DFT results

r²SCAN predicts that the neutral V_Y defect in β-Y5Mg24 (site 8c at 0.19 0.19 0.19, Y-rich) has a formation energy before geometry optimization of 1.91 eV.
vdW-DF2 gives cubic Laves phase LuAl2 [Fd-3m] a formation energy per atom of -0.46 eV/atom.
r²SCAN gives C14H16N2O6Zn [P21/c, No. 14] a r2SCAN band gap without spin-orbit coupling of 3.61 eV.
r2SCAN+rVV10 shifted to the HSE06 gap gives C13H14Cl2CoN2 [Imm2] a zero-frequency electronic refractive index of 1.79, an ε_inf of 3.21, a refractive index at 589 nm of 1.83, an optical birefringence (λ → ∞) of 0.125, a birefringence at 589 nm of 0.152 and an Abbe coefficient of 25.
r²SCAN predicts that Cu2CdSnSeS3 [Cm, No. 8] has an energy above the ground-state hull of 17 meV per atom, a cohesive energy per atom of 3.44 eV/atom, a mass density of 5.04 g/cm³ and a SOC-corrected formation energy of -0.504 eV/atom.
r²SCAN gives Fe3Rh4Ir [Pmma, No. 51] a mean atoms-in-molecules (AIM) charge on Fe of 0.67 e, a mean atoms-in-molecules (AIM) charge on Rh of -0.39 e and a mean atoms-in-molecules (AIM) charge on Ir of -0.42 e.
HSE06 gives Be2MnI8 [C2/m] a theoretical single-spin-channel band gap of 3.25 eV.
r²SCAN gives Au2CuGa [P4/mmm, No. 123] a number of electrons in occupied 5d states per Au atom of 9.7, an occupied Au 5d band center relative to the Fermi level of -5.22 eV, a number of electrons in occupied 3d states per Cu atom of 9.8, an occupied Cu 3d band center relative to the Fermi level of -2.70 eV, a number of electrons in occupied 4s states per Ga atom of 1.4 and an occupied Ga 4s band center relative to the Fermi level of -7.06 eV.
r2SCAN+U+rVV10 gives CH2CoO3 [R-3, No. 148] a Weiss temperature θW of -54 K.
r²SCAN gives ordered Sr0.2Ca0.8Pd [P4/mmm, No. 123] a bulk elastic modulus of 58 GPa.
r2SCAN shifted to the HSE06 gap with spin–orbit coupling gives BaSr2PbBr8 [Pmmm, No. 47] a direct absorption edge (α = 1 μm⁻¹) of 3.79 eV, a theoretical onset energy in excess of the band gap Eg of 0.06 eV, a direct absorption edge (α = 10 μm⁻¹) of 3.93 eV, a direct absorption coefficient at 589 nm of 0.00 per μm and a limiting efficiency of a 0.5-micrometre-thick solar cell based on the direct absorption spectrum of 0.3 %.
r²SCAN predicts that Mn2Pd9Zn [P4/mmm, No. 123] has a shear elastic modulus of 49.5 GPa, a Young's modulus of elasticity of 135 GPa, a Poisson's ratio ν of 0.36, a mass density of 10.6 g/cm³, a bulk modulus of 164 GPa and a universal anisotropy factor AU of 1.6.
HSE06 predicts that Ca5GaCl5 [C2/m, No. 12] has a theoretical minimum direct band gap of 1.08 eV and a theoretical band gap with SOC of 1.02 eV.
r²SCAN gives BiZnF5 [C2/c, No. 15] an electron effective mass m* of 0.76 m_0.
TPSS gives Sr4As2HBr [R-3m, No. 166] a V/N of 30.5 Å3/atom.
r²SCAN predicts that CaTi4O9 [P4/n, No. 85] has a ΔE(VB1–VB2) of 0.00 eV.